{"formula": "Li7W5O16", "sg": "Cm, no. 8", "xc": "r²SCAN", "volume of the unit cell (56 atoms) [Å³]": 595.3, "volume per atom [Å³]": 10.63}
{"formula": "VTi3Si3Ge", "sg": "Pm, no. 6", "xc": "LDA", "volume of the unit cell (Z = 1) [Å³]": 112.8, "volume per atom [Å³]": 14.10}
{"formula": "Mn4NiSi5", "sg": "P212121", "xc": "r²SCAN", "volume of the unit cell (40 atoms) [Å³]": 462.0, "volume per atom [Å³]": 11.55}
{"formula": "HfTiGe2Si2", "sg": "F222, no. 22", "xc": "GGA-PBE", "volume of the unit cell (24 atoms) [Å³]": 389.1, "volume per atom [Å³]": 16.21}
{"formula": "Y2ScInSb4", "sg": "I-4m2, no. 119", "xc": "PET-MAD-S 1.6 (machine-learned potential)", "volume of the unit cell (16 atoms) [Å³]": 460.2}
{"formula": "GePb3C4", "sg": "Pmm2, no. 25", "xc": "rev-vdW-DF2", "volume of the unit cell [Å³]": 136.6, "number of formula units Z": 1}
{"formula": "rock-salt PbTe", "sg": "Fm-3m", "xc": "r2SCAN+rVV10", "volume of the unit cell [Å³]": 274.5, "number of atoms in the cell": 8}
{"formula": "Ta4SeS", "sg": "P4mm, no. 99", "xc": "r2SCAN+rVV10", "volume of the unit cell [Å³]": 107.2, "number of formula units Z": 1}
{"formula": "anti-CdCl2-type Y2C", "xc": "BLYP", "volume of the unit cell (hexagonal axes, 9 atoms) [Å³]": 213.6}
{"formula": "half-Heusler ZrPdSn", "xc": "MS2", "volume of the unit cell (Z = 4) [Å³]": 252.9, "volume per atom [Å³]": 21.08}
{"formula": "Mn5Si2Al", "sg": "I4/mmm", "xc": "GGA-PBEsol", "volume of the unit cell [Å³]": 177.0, "number of formula units Z": 2, "volume per atom [Å³]": 11.06}
{"formula": "HfZrIrCo", "sg": "F-43m, no. 216", "xc": "r²SCAN", "remark": "not the ground state", "volume of the unit cell (16 atoms) [Å³]": 273.5}
{"formula": "Sr4Te3S", "sg": "Pm-3m, no. 221", "xc": "LDA", "volume of the unit cell [Å³]": 262.1, "number of atoms in the cell": 8}
{"formula": "SrCa2Al", "sg": "P4/mmm, no. 123", "xc": "r²SCAN", "volume of the unit cell [Å³]": 147.9, "number of formula units Z": 1}
{"formula": "InGa3As4", "sg": "P-4m2", "xc": "PET-MAD-S 1.6 (machine-learned potential)", "volume of the unit cell [Å³]": 193.5, "number of formula units Z": 1}
{"formula": "Sr2ZnAl", "sg": "Amm2, no. 38", "xc": "r2SCAN+rVV10", "volume of the unit cell (Z = 2) [Å³]": 255.7}
{"formula": "NaLa(CO3)2", "sg": "Pmc21, no. 26", "xc": "r²SCAN", "volume of the unit cell [Å³]": 239.4, "number of atoms in the cell": 20}
{"formula": "InLiO", "sg": "C2/m, no. 12", "xc": "MACE-MPA-0 (machine-learned potential)", "volume of the unit cell [Å³]": 411.1, "number of atoms in the cell": 24}
{"formula": "IrPt2Al4", "sg": "C2/m, no. 12", "xc": "SevenNet-0 (machine-learned potential)", "volume of the unit cell [Å³]": 221.5, "number of atoms in the cell": 14}
{"formula": "Gd3Ag3Si2Ge", "sg": "P-62m", "xc": "r²SCAN", "volume of the unit cell [Å³]": 186.3, "number of atoms in the cell": 9}
{"formula": "Ca3Ni4Ge4", "sg": "I-43m, no. 217", "xc": "GGA-PBE", "volume of the unit cell [Å³]": 396.4, "number of formula units Z": 2}
{"formula": "Ca3BPO3", "sg": "P63/mmc, no. 194", "xc": "PET-MAD-S 1.6 (machine-learned potential)", "volume of the unit cell [Å³]": 263.1, "number of formula units Z": 2}
{"formula": "KCdCO3F", "sg": "P-6m2, no. 187", "xc": "r²SCAN", "volume of the unit cell (Z = 1) [Å³]": 98.06, "volume per atom [Å³]": 14.01}
{"formula": "α-LiAlO2", "xc": "r²SCAN", "volume of the unit cell (hexagonal axes) [Å³]": 95.92, "number of atoms in the cell": 12}
{"formula": "CaBiSe2Br", "sg": "C2/m, no. 12", "xc": "r²SCAN", "volume of the unit cell (Z = 4) [Å³]": 614.5}
{"formula": "Zr4Al2S", "sg": "C2/m, no. 12", "xc": "r²SCAN", "volume of the unit cell [Å³]": 280.4, "number of formula units Z": 2}
{"formula": "TiRuP", "sg": "P-62m", "xc": "GGA-PBE", "volume of the unit cell (Z = 3) [Å³]": 124.5}
{"formula": "wurtzite MgSe", "sg": "P63mc", "xc": "r2SCAN+rVV10", "volume of the unit cell [Å³]": 103.9, "number of atoms in the cell": 4}
{"formula": "SbNbO4", "sg": "Cmc21, no. 36", "xc": "r2SCAN+rVV10", "volume of the unit cell [Å³]": 327.6, "number of formula units Z": 4}
{"formula": "Cu5TeS4", "sg": "P-3m1, no. 164", "xc": "r2SCAN+rVV10", "volume of the unit cell [Å³]": 359.2, "number of formula units Z": 2}
{"formula": "MnNbCl6", "sg": "P2/m, no. 10", "xc": "r2SCAN+U+rVV10", "volume of the unit cell [Å³]": 390.9, "number of formula units Z": 2}
{"formula": "OsGaIn", "sg": "I4mm, no. 107", "xc": "r²SCAN", "volume of the unit cell [Å³]": 98.41, "number of formula units Z": 2}